First-principles data

Compound; Symmetry; Theory; Unit-cell volume (Z = 4) [Å³]; Volume per atom [Å³]
LaPd; Cmcm; r2SCAN; 205.1; 25.63